At the r2SCAN+rVV10 level, TaWMo (Fmm2) shows a unit cell volume (Z = 4) of 195.2 Å³.
According to DFT-LDA, MgZnO2 (P-4m2) has a unit-cell volume (4 atoms) of 45.37 Å³.